Calculated properties

Bi2IrZr3Hf3 (P-62m) by r2SCAN => energy above the hull (EAH) 0.0 meV atom⁻¹, E$_{coh}$ 5.87 eV atom⁻¹, DOS at E$_F$ 0.59 per eV per atom, band-structure Sommerfeld coefficient γ$_{band}$ 12.42 mJ/(mol K²), theoretical density 11.75 g/cm³, heat of formation with spin-orbit effects included -0.533 eV atom⁻¹
Ba$_5$Pd$_2$Au$_5$ (C2/m) by r2SCAN => energy above the hull (EAH) 23 meV atom⁻¹, E$_{coh}$ 3.70 eV atom⁻¹, DOS at E$_F$ 0.52 per eV per atom, band-structure Sommerfeld coefficient γ$_{band}$ 14.8 mJ/(mol K²), theoretical density 8.62 g/cm³, heat of formation with spin-orbit effects included -0.728 eV atom⁻¹